At the PET-OMat-S (machine-learned potential) level, BaIrCu2 (R-3m) shows a unit cell volume (hexagonal axes, 12 atoms) of 264.4 Å³ and a volume per atom of 22.03 Å³.